Calculated properties

DFT (PBEsol) gives LaGaTeSe [Pmc21] a transverse speed of sound in a polycrystal of 2.440 km/s and an elastic Debye temperature of 272.5 K.